First-principles data

Rh2ZrGe (Cmcm); r²SCAN; formation energy -0.85 eV/atom
cotunnite-type CaH2 (No. 62); HSE06; formation energy -0.61 eV/atom [lab value: formation enthalpy -181.5 kJ/mol (single crystal, 298 K)]
Sc4V2Al3C3 (C2/c); r²SCAN; formation energy -0.57 eV/atom
tetragonal Al1 Au4 Y2 Zn3 (No. 115); r²SCAN; formation energy -0.60 eV/atom
triclinic La2 Li1 S8 Y3 (No. 1); MACE-MPA-0 (machine-learned potential); formation energy -2.02 eV/atom
monoclinic Fe2 Mo1 O6 (No. 13); r2SCAN+U; formation energy -1.71 eV/atom
triclinic ordered LaSe1.75S0.25 (No. 1); r2SCAN+rVV10; formation energy -2.06 eV/atom
trigonal Cd2 Pb1 Se1 Te2 (No. 156); r2SCAN+SOC; formation energy -0.49 eV/atom
LiMg2RuH7 (P63/mmc); r²SCAN; formation energy -0.42 eV/atom
hexagonal Cd6 S5 Se1 (No. 189); PET-OMat-S+D3(BJ) (machine-learned potential); formation energy -0.56 eV/atom
monoclinic Ga2 Sc8 Sn1 (No. 12); r²SCAN; formation energy -0.42 eV/atom
tetragonal Ga2 Ge1 Mg1 (No. 123); r²SCAN; formation energy 0.04 eV/atom
cubic ordered In0.75Ga0.25 (No. 221); HSE06 (remark: doubtful: it includes the strain energy of another functional's geometry); formation energy 0.05 eV/atom
NbTeSe4 (C2/c); r2SCAN+rVV10; formation energy -0.47 eV/atom
LaOBr (P4/nmm); r²SCAN; formation energy -3.29 eV/atom
Ba6CeO8 (Fm-3m); r²SCAN; formation energy -2.97 eV/atom